PBE+D3 run on monoclinic Zn₂SnSiN₄ (space group Pc) finished: volume of the unit cell (16 atoms) = 194.3 Å³
MACE-MPA-0 (machine-learned potential) run on orthorhombic ZrAgZnIn (space group Cmm2) finished: unit cell volume = 153.8 Å³, number of atoms in the cell = 8
DFT (PBEsol) run on Sc2RhO2 (space group I4/mmm) finished: conventional cell volume = 139.5 Å³, number of atoms in the cell = 10
EAM (force field) run on monoclinic Cu₂Ni₅ (space group C2/m) finished: unit-cell volume = 156.1 Å³, number of formula units Z = 2
r2SCANh run on alpha-RbN₃ finished: volume of the conventional unit cell (Z = 4) = 297.4 Å³
r2SCAN meta-GGA run on rocksalt CaO finished: unit cell volume = 110.2 Å³, number of atoms in the cell = 8, volume per atom = 13.78 Å³
r2SCAN+rVV10 run on tetragonal Li₂Mn₂PN (space group P4mm) finished: conventional cell volume (6 atoms) = 77.64 Å³
DFT (PBE) run on rhombohedral Ti₃Ta₄Ru₇ (space group R3̄m) finished: cell volume (hexagonal axes) = 647.2 Å³, number of atoms in the cell = 42